Computed values

Within MACE-MPA-0 (machine-learned potential), BaCa2Al [P4/mmm] is found to have a cell volume of 149.8 Å³ and a number of atoms in the cell of 4. Within HSE06, Ti2TaW6 [C2/m] is found to have a cell volume (Z = 2) of 288.4 Å³. Within MS-PBEl, Au6CdAs [Pmm2] is found to have a conventional cell volume (8 atoms) of 140.3 Å³. Within r2SCAN, Zr2PtGe [P21/m] is found to have a volume of the unit cell of 155.3 Å³, a number of formula units Z of 2 and a volume per atom of 19.42 Å³.